Calculated properties

- rubidium magnesium plutonium chloride (RbMgPuCl₆) (P-31c): r2SCAN+rVV10 Pu local moment 4.71 μB